Computed values

Bi8Ca21Br18 (Fm-3m), (3 1 1) slab by r²SCAN (remark: may be polar) → surface energy 0.47 J/m²